hybrid DFT (HSE06) gives Rb4FeSbCl12 [P4/mmm, No. 123] a computed E_gap with SO coupling of 1.79 eV.

r2SCAN+rVV10 gives HgAl2TeSe3 [P1, No. 1] a computed minimum direct band gap of 1.72 eV and a computed E_gap with SO coupling of 1.61 eV.